DFT results

- TlCr3S5 (No. 12): r²SCAN elastic constant (C46) -1.1 GPa
- CuGaF6 (R-3): r²SCAN elastic constant (C15) 1.6 GPa
- SrSn3Br8 (No. 166): r2SCAN+rVV10 elastic constant (C11) 32.3 GPa, elastic constant (C12) 14.3 GPa, elastic constant (C13) 12.9 GPa, elastic constant (C33) 17.3 GPa, elastic constant (C44) 7.7 GPa, elastic constant (C14) 0.5 GPa
- CaLaAl3O7 (P21): r²SCAN elastic constant (C11) 198 GPa, elastic constant (C12) 70.2 GPa, elastic constant (C13) 70.8 GPa, elastic constant (C22) 209 GPa, elastic constant (C23) 90.6 GPa, elastic constant (C33) 204 GPa
- Rh4SnSb3 (No. 6): r²SCAN elastic constant (C11) 221 GPa, elastic constant (C12) 152 GPa, elastic constant (C13) 115 GPa, elastic constant (C22) 205 GPa, elastic constant (C23) 99.0 GPa, elastic constant (C33) 186 GPa
- K2ZrGe2O7 (No. 15): r²SCAN elastic constant (C46) 2.9 GPa
- Y4CuTeSe2 (P2/m): r2SCAN+rVV10 elastic constant (C46) 22.4 GPa
- Co2O3F (No. 64): r2SCAN+U elastic constant (C11) 317 GPa, elastic constant (C12) 127 GPa, elastic constant (C13) 147 GPa, elastic constant (C22) 445 GPa, elastic constant (C23) 63.5 GPa, elastic constant (C33) 307 GPa
- FeAsO (No. 14): r²SCAN elastic constant (C46) -8.9 GPa
- LaNb2Al4 (No. 139): r²SCAN elastic constant (C11) 196 GPa, elastic constant (C12) 73.8 GPa, elastic constant (C13) 65.5 GPa, elastic constant (C33) 151 GPa, elastic constant (C44) 43.9 GPa, elastic constant (C66) 95.4 GPa
- Sr2ScAlSe5 (No. 36): r2SCAN+rVV10 elastic constant (C11) 108 GPa, elastic constant (C12) 25.9 GPa, elastic constant (C13) 31.3 GPa, elastic constant (C22) 66.6 GPa, elastic constant (C23) 36.2 GPa, elastic constant (C33) 67.6 GPa
- Mg4Ir2SnSi (No. 187): r²SCAN elastic constant (C11) 226 GPa, elastic constant (C12) 125 GPa, elastic constant (C13) 48.2 GPa, elastic constant (C33) 146 GPa, elastic constant (C44) 56.7 GPa
- C5H11IN2OS (No. 2): r2SCAN+rVV10 elastic constant (C11) 22.2 GPa, elastic constant (C12) 10.4 GPa, elastic constant (C13) 12.6 GPa, elastic constant (C22) 17.6 GPa, elastic constant (C23) 10.1 GPa, elastic constant (C33) 13.7 GPa
- NbPd9Al2 (No. 123): r²SCAN elastic constant (C11) 253 GPa, elastic constant (C12) 162 GPa, elastic constant (C13) 159 GPa, elastic constant (C33) 242 GPa, elastic constant (C44) 104 GPa, elastic constant (C66) 105 GPa
- Rh7Pt5 (C2/m): r²SCAN elastic constant (C46) -1.0 GPa
- C6H5BrN2O (No. 14): r2SCAN+rVV10 elastic constant (C11) 23.9 GPa, elastic constant (C12) 10.1 GPa, elastic constant (C13) 14.5 GPa, elastic constant (C22) 23.5 GPa, elastic constant (C23) 7.5 GPa, elastic constant (C33) 17.8 GPa
- C14H18Cl2HgN2 (No. 117): r2SCAN+rVV10 elastic constant (C11) 20.6 GPa, elastic constant (C12) 13.7 GPa, elastic constant (C13) 8.9 GPa, elastic constant (C33) 19.0 GPa, elastic constant (C44) 2.8 GPa, elastic constant (C66) 8.8 GPa
- Y5Sb4S (I4/m): r2SCAN+rVV10 elastic constant (C16) 19.8 GPa
- Hf3RhIr2 (No. 123): r²SCAN elastic constant (C11) 263 GPa, elastic constant (C12) 227 GPa, elastic constant (C13) 144 GPa, elastic constant (C33) 333 GPa, elastic constant (C44) 62.5 GPa, elastic constant (C66) 64.1 GPa
- TbWB4 (No. 55): r²SCAN elastic constant (C44) 220 GPa, elastic constant (C55) 217 GPa, elastic constant (C66) 220 GPa
- C4H6CdClN3O3S (No. 2): r2SCAN+rVV10 elastic constant (C24) -0.2 GPa, elastic constant (C25) 2.8 GPa, elastic constant (C26) -1.8 GPa, elastic constant (C34) -3.4 GPa, elastic constant (C35) 10.6 GPa, elastic constant (C36) -4.5 GPa
- SrPt5 (P6/mmm): r²SCAN elastic constant (C11) 249 GPa, elastic constant (C12) 115 GPa, elastic constant (C13) 129 GPa, elastic constant (C33) 367 GPa, elastic constant (C44) 72.9 GPa
- LiSbTeO6 (No. 163): r²SCAN elastic constant (C11) 243 GPa, elastic constant (C12) 114 GPa, elastic constant (C13) 9.6 GPa, elastic constant (C33) 71.5 GPa, elastic constant (C44) 12.7 GPa, elastic constant (C15) -10.7 GPa
- C11H10AgN3O3 (No. 13): r2SCAN+rVV10 elastic constant (C46) 0.3 GPa
- MgRuNbO6 (No. 102): r²SCAN elastic constant (C11) 238 GPa, elastic constant (C12) 170 GPa, elastic constant (C13) 125 GPa, elastic constant (C33) 393 GPa, elastic constant (C44) 83.3 GPa, elastic constant (C66) 188 GPa
- Y2AgGe2 (No. 127): r²SCAN elastic constant (C11) 119 GPa, elastic constant (C12) 62.3 GPa, elastic constant (C13) 61.6 GPa, elastic constant (C33) 156 GPa, elastic constant (C44) 70.6 GPa, elastic constant (C66) 56.0 GPa
- CaVO3 (P-1): r2SCAN+U elastic constant (C45) -1.9 GPa, elastic constant (C46) 27.5 GPa, elastic constant (C56) -0.5 GPa
- Ag4Zn7Al (No. 8): r²SCAN elastic constant (C11) 157 GPa, elastic constant (C12) 60.7 GPa, elastic constant (C13) 79.9 GPa, elastic constant (C22) 140 GPa, elastic constant (C23) 62.1 GPa, elastic constant (C33) 167 GPa
- Fe2TaS3 (No. 11): r2SCAN+rVV10 elastic constant (C46) 30.2 GPa
- TiPd5Al (No. 123): r²SCAN elastic constant (C11) 245 GPa, elastic constant (C12) 129 GPa, elastic constant (C13) 137 GPa, elastic constant (C33) 229 GPa, elastic constant (C44) 87.4 GPa, elastic constant (C66) 94.2 GPa
- Ga2Al4O9 (P-3c1): r²SCAN elastic constant (C11) 467 GPa, elastic constant (C12) 172 GPa, elastic constant (C13) 127 GPa, elastic constant (C33) 458 GPa, elastic constant (C44) 123 GPa, elastic constant (C14) 21.8 GPa
- MgPdPt2B (No. 123): r²SCAN (remark: elastically unstable) elastic constant (C11) 338 GPa, elastic constant (C12) 103 GPa, elastic constant (C13) 115 GPa, elastic constant (C33) 253 GPa, elastic constant (C44) 6.1 GPa, elastic constant (C66) -12.3 GPa